P4<sub>2</sub>/mnm MgTa<sub>2</sub>O<sub>6</sub>(100) covered by I4/mmm In(001) / r²SCAN+rVV10 (remark: this method failed a lab check: work of separation) / work of separation (WoS): 0.357 J/m2
In(101) on Ga-ended Ti<sub>2</sub>GaC(0001) / r²SCAN+rVV10 / interfacial cleavage energy: 1.43 J/m2 / work of adhesion (lesser of the work of separation and twice the metal surface energy): 1.03 J/m2 / wetting angle θ: 0 degrees / interfacial distance: 2.49 Å
Tl(0001) on NiSi<sub>2</sub>(111) / r²SCAN+rVV10 / interfacial cleavage energy: 1.26 J/m2 / work of adhesion (lesser of the work of separation and twice the metal surface energy): 0.94 J/m2 / wetting angle θ: 0 degrees / interfacial distance: 2.48 Å
W(110) on HfC(001) / r²SCAN+rVV10 / interfacial cleavage energy: 3.62 J/m2 / work of adhesion (lesser of the work of separation and twice the metal surface energy): 3.62 J/m2 / wetting angle θ: 94 degrees / interfacial distance: 1.62 Å
F-43m CuI(110) covered by F-43m ZnS(110) / r²SCAN+rVV10 / work of separation (WoS): 0.161 J/m2 / smallest cross-interface atomic separation: 2.26 Å / dipole potential step across the interface: -0.153 eV
Fd-3m C(100) covered by Fm-3m Ar(100) / r²SCAN+rVV10 / work of separation (WoS): 0.231 J/m2 / smallest cross-interface atomic separation: 3.37 Å / dipole potential step across the interface: -0.283 eV
Im-3m Na(100) covered by Im-3m Ta(100) / r²SCAN+rVV10 / work of separation (WoS): 1.08 J/m2 / smallest cross-interface atomic separation: 3.33 Å / Φ(Ta) − Φ(Na): 1.20 eV
I4<sub>1</sub>/a SrWO<sub>4</sub>(001) covered by Im-3m Nb(110), coincidence cell 4 / r²SCAN+rVV10 (remark: this method failed a lab check: work of separation) / work of separation (WoS): 1.55 J/m2
F-43m BN(110) covered by Pbam Ti<sub>9</sub>Se<sub>2</sub>(100) / r²SCAN+rVV10 (remark: this method failed a lab check: work of separation) / work of separation (WoS): 2.75 J/m2
Cmc2<sub>1</sub> Mg<sub>2</sub>PN<sub>3</sub>(100) covered by I4/mmm In(110) / r²SCAN+rVV10 (remark: this method failed a lab check: work of separation) / work of separation (WoS): 0.85 J/m2
Pnma NiSi(011) covered by Pnma NiGe(011) / r²SCAN+rVV10 / work of separation (WoS): 3.63 J/m2 / smallest cross-interface atomic separation: 2.32 Å / Φ(NiGe) − Φ(NiSi): 0.0864 eV
Cmcm TlI(001) covered by F-43m GaP(110) / r²SCAN+rVV10 / work of separation (WoS): 0.50 J/m2 / smallest cross-interface atomic separation: 2.70 Å / dipole potential step across the interface: 0.86 eV